First-principles data

At the PBEsol level, hexagonal NiS shows an ab-plane electron-phonon resistivity at room temperature of 53.03 uOhm cm, a c-axis ρe-ph at room temperature of 28.64 uOhm cm, an e-ph coupling constant of 0.806 and an electronic mean free path ℓ at room temperature of 3.014 nm.

At the PBEsol level, tetragonal C2 Ta1 Ti1 in I4_1/amd, No. 141 shows an ab-plane electron-phonon resistivity at room temperature of 13.66 uOhm cm, a c-axis ρe-ph at room temperature of 18.12 uOhm cm, an e-ph coupling constant of 0.486 and an electronic mean free path ℓ at room temperature of 7.062 nm.

According to r2SCAN, Ti2SnC MAX phase has an ab-plane electron-phonon resistivity at room temperature of 11.29 uOhm cm, a c-axis ρe-ph at room temperature of 28.00 uOhm cm, an e-ph coupling constant of 0.270 and an electronic mean free path ℓ at room temperature of 9.909 nm.

According to PBEsol, tetragonal Ag1 Al5 Mo1 W1 in P4/mmm, No. 123 (on the lattice of WMoCuAl5) has an ab-plane electron-phonon resistivity at room temperature of 34.79 uOhm cm, a c-axis ρe-ph at room temperature of 21.54 uOhm cm, an e-ph coupling constant of 0.187 and an electronic mean free path ℓ at room temperature of 22.38 nm.